## SrHgBr3 (R3c)
DFT (r2SCAN) results
cell volume V (hexagonal axes, 30 atoms): 1075 Å³

## HfZr5Rh4Cu2 (I4mm)
hybrid DFT (HSE06) results
unit cell volume: 417.7 Å³
number of formula units Z: 2

## InGa2 (I4/mmm)
r2SCAN+SOC results
unit cell volume (Z = 2): 124.2 Å³

## Al2SeS (P-3m1)
MACE-MPA-0+D3(BJ) (machine-learned potential) results
cell volume: 185.0 Å³
number of formula units Z: 2

## Ti5Ru (P4/mmm)
DFT (r2SCAN) results
unit cell volume (6 atoms): 98.34 Å³
volume per atom: 16.39 Å³

## ScPtSn (P63mc)
r2SCAN+SOC results
volume of the unit cell (6 atoms): 120.6 Å³

## Sr2GaAuN (P4/mmm)
PET-OMat-S (machine-learned potential) results
unit cell volume: 117.1 Å³
number of formula units Z: 1

## Hf3NbB2BiS (P3m1)
DFT (r2SCAN) results
conventional cell volume: 136.2 Å³
number of formula units Z: 1

## Ra2MoO5 (P1)
hybrid DFT (HSE06) results
conventional cell volume: 678.4 Å³
number of atoms in the cell: 32

## In2Al2N3P (Cm)
BEEF-vdW results
unit cell volume (Z = 2): 249.8 Å³

## GdBi5MnGe5Te15 (Cm)
r2SCAN+rVV10 results
conventional cell volume: 1687 Å³
number of formula units Z: 2

## Hf2RuAl3 (R-3m)
DFT (r2SCAN) results
unit cell volume (hexagonal axes): 299.9 Å³
number of atoms in the cell: 18
volume per atom: 16.66 Å³